PBE predicts that cubic Nb$_{3}$Ni$_{9}$Al$_{4}$ in Pm$\bar{3}$m has a total magnetic moment of 0.00 μB per formula unit.

r2SCANh predicts that anti-CdCl2-type yttrium hypocarbide has a magnetic moment of 0.35 μB/formula unit.

BEEF-vdW predicts that orthorhombic MnOBr in Pmmn has a total spin moment of 4.00 μB per formula unit.

r2SCAN+rVV10 predicts that trigonal NaCrTe$_{2}$ in P$\bar{3}$m1 (remark: the magnetic order is undecided) has a total spin moment of 0.00 μB per formula unit.

PBEsol+SOC predicts that Co4Al2InGe in Pmmm (remark: another spin order may be lower) has a magnetic moment per formula unit of 1.66 μB.

PBEsol+SOC predicts that tetragonal Sr$_{2}$CuFeO$_{3}$Se in P4/nmm (remark: other calculations of this phase find no net moment) has a total magnetic moment per formula unit of 4.34 μB.

PBEsol gives orthorhombic MnFePt$_{2}$ in Pmmm (remark: not the ground state) a net magnetic moment of 7.44 μB/formula unit.

r2SCAN gives orthorhombic Y$_{2}$MgCu$_{2}$ in Cmmm a total spin moment of 0.00 μB/formula unit.

PBE+U predicts that monoclinic Na$_{2}$Cr$_{6}$O$_{13}$ in C2/m (remark: another spin order may be lower) has a magnetic moment of 11.99 μB/formula unit.

r2SCAN gives hexagonal CsRbAg$_{2}$(NO$_{3}$)$_{2}$F$_{2}$ in P$\bar{6}$m2 a total magnetic moment per formula unit of 0.00 μB.

PBE gives Be2Ti3N4 in R-3m a net moment of 0.00 μB/formula unit.

r2SCAN+U gives monoclinic K$_{2}$CeYO$_{4}$ in P2/m a net moment per formula unit of 0.00 μB.